Calculated properties

We ran r2SCAN on K2RaIrO4 [I-4m2] and found that its formation energy relative to the convex hull is 0.0 meV/atom, its cohesive energy Ec is 4.43 eV atom⁻¹, its ρ is 6.37 g cm⁻³ and its heat of formation with spin-orbit effects included is -1.728 eV atom⁻¹.
We ran r²SCAN+rVV10 on Cs2TcBr5Cl [I4mm] and found that its formation energy relative to the convex hull is 2 meV/atom, its cohesive energy Ec is 3.32 eV atom⁻¹ and its ρ is 4.50 g cm⁻³.
We ran r2SCAN on InKRb2H6 [Fm-3m, no. 225] and found that its formation energy relative to the convex hull is 28 meV/atom, its cohesive energy Ec is 2.05 eV atom⁻¹ and its ρ is 3.04 g cm⁻³.
We ran r²SCAN+rVV10 on C12H9Cl2N3O4 [P-1, no. 2] and found that its formation energy relative to the convex hull is 245 meV/atom, its cohesive energy Ec is 5.07 eV atom⁻¹ and its ρ is 1.75 g cm⁻³.
When molybdenum tribromide [P63/mcm, no. 193] is calculated with r²SCAN+U+rVV10, the formation energy relative to the convex hull is 31 meV/atom and the ρ is 4.66 g cm⁻³. Experimentally, it has a density of 4.89 g/cm³ (hexagonal, 298 K).
When C5H6OS2 [Pna21, no. 33] is calculated with r²SCAN+rVV10, the formation energy relative to the convex hull is 172 meV/atom, the cohesive energy Ec is 4.55 eV atom⁻¹ and the ρ is 1.62 g cm⁻³.
We ran r2SCAN on IrK2Rb2O4 [C2/m, no. 12] and found that its formation energy relative to the convex hull is 0.0 meV/atom, its cohesive energy Ec is 3.78 eV atom⁻¹, its ρ is 4.67 g cm⁻³ and its heat of formation with spin-orbit effects included is -1.374 eV atom⁻¹.
When AgLa3GeS7 [P63, no. 173] is calculated with r2SCAN, the formation energy relative to the convex hull is 0.0 meV/atom, the cohesive energy Ec is 5.04 eV atom⁻¹ and the ρ is 4.86 g cm⁻³. In the lab, it shows a density of 4.966 g/cm³ (hexagonal, X-ray density).
We ran r²SCAN+rVV10 on RuFrS2 [Immm, no. 71] and found that its formation energy relative to the convex hull is 69 meV/atom, its ρ is 5.53 g cm⁻³ and its heat of formation with spin-orbit effects included is -0.794 eV atom⁻¹.
We ran r²SCAN+rVV10 on C11H13BrO3 [C2, no. 5] and found that its formation energy relative to the convex hull is 188 meV/atom, its cohesive energy Ec is 4.74 eV atom⁻¹ and its ρ is 1.66 g cm⁻³.
When CmBS3 [Pna21, no. 33] is calculated with r2SCAN, the formation energy relative to the convex hull is 0.0 meV/atom, the cohesive energy Ec is 5.15 eV atom⁻¹, the ρ is 5.89 g cm⁻³, the net magnetic moment is 0.00 μB per formula unit and the heat of formation with spin-orbit effects included is -1.368 eV atom⁻¹.
When Rb2HfO4H2 [C2/m, no. 12] is calculated with r2SCAN, the formation energy relative to the convex hull is 37 meV/atom, the cohesive energy Ec is 4.83 eV atom⁻¹, the ρ is 5.30 g cm⁻³ and the heat of formation with spin-orbit effects included is -2.173 eV atom⁻¹.
When CaSe2 [Pa-3, no. 205] is calculated with r²SCAN+rVV10, the formation energy relative to the convex hull is 98 meV/atom, the cohesive energy Ec is 4.00 eV atom⁻¹ and the ρ is 3.93 g cm⁻³.
When ordered ZrI1.5Br0.5 [Pmn21, no. 31] is calculated with r²SCAN+rVV10, the formation energy relative to the convex hull is 13 meV/atom, the cohesive energy Ec is 4.12 eV atom⁻¹, the ρ is 5.78 g cm⁻³ and the heat of formation with spin-orbit effects included is -1.138 eV atom⁻¹.
When TbGdCs2Te4 [P-3m1, no. 164] is calculated with r²SCAN+rVV10 (remark: 4f levels left out), the formation energy relative to the convex hull is 0.0 meV/atom, the ρ is 5.79 g cm⁻³ and the net moment μ_net not counting the terbium 4f electrons is 0.00 μB per formula unit.
We ran r²SCAN+U+rVV10 on UCuCl6 [C2/m, no. 12] and found that its formation energy relative to the convex hull is 15 meV/atom, its ρ is 4.26 g cm⁻³ and its heat of formation with spin-orbit effects included is -1.620 eV atom⁻¹.
We ran r²SCAN+rVV10 on C15H14N4O [P-1, no. 2] and found that its formation energy relative to the convex hull is 225 meV/atom, its cohesive energy Ec is 5.05 eV atom⁻¹ and its ρ is 1.44 g cm⁻³.
When CdHgTlCl5 [C2/c, no. 15] is calculated with r²SCAN+rVV10, the formation energy relative to the convex hull is 55 meV/atom, the cohesive energy Ec is 2.50 eV atom⁻¹, the ρ is 5.14 g cm⁻³ and the heat of formation with spin-orbit effects included is -1.099 eV atom⁻¹.
We ran r²SCAN+rVV10 on Sn2Na3Cl7 [Cmc21, no. 36] and found that its formation energy relative to the convex hull is 43 meV/atom, its cohesive energy Ec is 3.27 eV atom⁻¹, its ρ is 2.98 g cm⁻³ and its heat of formation with spin-orbit effects included is -1.638 eV atom⁻¹.
We ran r2SCAN on dicalcium plumbide [Pnma, no. 62] and found that its formation energy relative to the convex hull is 0.0 meV/atom, its cohesive energy Ec is 3.05 eV atom⁻¹, its ρ is 4.88 g cm⁻³ and its heat of formation with spin-orbit effects included is -0.733 eV atom⁻¹. Measurements on Ca2Pb (Pnma) find a formation enthalpy of -215.6 kJ/mol.
When CdKRb2H5 [I4/mcm, no. 140] is calculated with r2SCAN, the formation energy relative to the convex hull is 14 meV/atom, the cohesive energy Ec is 1.91 eV atom⁻¹ and the ρ is 2.91 g cm⁻³.
We ran r2SCAN on trirutile WNbLiO6 and found that its formation energy relative to the convex hull is 4 meV/atom, its cohesive energy Ec is 6.25 eV atom⁻¹, its ρ is 6.20 g cm⁻³ and its heat of formation with spin-orbit effects included is -2.577 eV atom⁻¹.
When NaSm2IrO6 [P21/c] is calculated with r2SCAN (remark: 4f levels left out), the formation energy relative to the convex hull is 5 meV/atom, the ρ is 8.06 g cm⁻³, the total magnetic moment μ_tot excluding 4f electrons is 0.00 μB per formula unit and the heat of formation with spin-orbit effects included is -2.496 eV atom⁻¹.
We ran r²SCAN+U on NiRaAtO6 [C2, no. 5] and found that its formation energy relative to the convex hull is 69 meV/atom, its ρ is 6.80 g cm⁻³ and its heat of formation with spin-orbit effects included is -1.085 eV atom⁻¹.